[r²SCAN+rVV10] film of platinum(111) on strontium fluoride (110) (remark: this method failed a lab check: a work of adhesion's change between two substrates): interfacial work of separation = 0.540 J/m², min(W_sep, 2γ_metal) = 0.543 J/m², contact angle θ = 138 °
[r²SCAN+rVV10] Cmcm CrB(111) on P63/mmc Sm(0001): interfacial work of separation = 3.55 J/m², shortest distance across the interface = 2.46 angstrom, contact potential Vc = 1.76 eV
[r²SCAN+rVV10] P63/mmc MoS2(0001) on Fm-3m PbF2(111): interfacial work of separation = 0.301 J/m², shortest distance across the interface = 3.01 angstrom, interface dipole potential = -0.0834 eV
[r²SCAN+rVV10] zinc-blende boron nitride (110) covered by rhombohedral AgScO2(0001): interfacial work of separation = 1.08 J/m², shortest distance across the interface = 2.09 angstrom, interface dipole potential = -0.79 eV
[r²SCAN+rVV10] cubic strontium chloride (111) covered by orthorhombic CaNb2O4(010): interfacial work of separation = 0.257 J/m², shortest distance across the interface = 2.95 angstrom, interface dipole potential = 0.686 eV
[r²SCAN+rVV10] cubic rubidium hexachloroplatinate (111) covered by rhombohedral thallium bismuth sulfide (0001): interfacial work of separation = 0.18 J/m², shortest distance across the interface = 3.48 angstrom, interface dipole potential = -0.46 eV
[r²SCAN+rVV10] rhombohedral NaHoS2(10-14) covered by face-centered cubic aluminum(110), lattice match 2 (remark: this method failed a lab check: work of separation): interfacial work of separation = 0.703 J/m²
[r²SCAN+rVV10] C2/m Al2O3(100) on I-42d CuBS2(110): interfacial work of separation = 0.30 J/m², shortest distance across the interface = 2.87 angstrom, interface dipole potential = 0.31 eV
[r²SCAN+rVV10] tetragonal boron arsenate (100) covered by cubic zinc sulfide (110): interfacial work of separation = 0.311 J/m², shortest distance across the interface = 2.02 angstrom, interface dipole potential = -0.586 eV
[r²SCAN+rVV10] monoclinic bismuth vanadate (11-1) covered by monoclinic bismuth dioxide (001): interfacial work of separation = 0.757 J/m², shortest distance across the interface = 2.19 angstrom, interface dipole potential = -0.122 eV
[r²SCAN+rVV10] β-BaO2H2(001) covered by face-centered cubic gold(111) (remark: this method failed a lab check: work of separation): interfacial work of separation = 0.661 J/m²
[r²SCAN+rVV10] Cmcm ZrSi(010) on P4/nmm LaCuOS(101) (remark: this method failed a lab check: work of separation): interfacial work of separation = 1.08 J/m²
[r²SCAN+rVV10] I4/mcm Ta2B(001) on Pm-3m YPd3(100): interfacial work of separation = 5.03 J/m², shortest distance across the interface = 2.60 angstrom, contact potential Vc = 0.192 eV
[r²SCAN+rVV10] rock-salt nickel oxide (100) covered by tetragonal AlInAs2(001) [zincblende (100)]: interfacial work of separation = 1.00 J/m², shortest distance across the interface = 2.22 angstrom, interface dipole potential = 0.34 eV
[r²SCAN+rVV10] cubic titanium nitride (100) covered by orthorhombic ruthenium diboride (110), lattice match 2: interfacial work of separation = 1.85 J/m², shortest distance across the interface = 1.60 angstrom, contact potential Vc = 2.24 eV
[r²SCAN+rVV10] Amm2 BaTiO3(100) on I4/mmm Ba3In2O6(001): interfacial work of separation = 2.88 J/m², shortest distance across the interface = 1.92 angstrom, interface dipole potential = 1.87 eV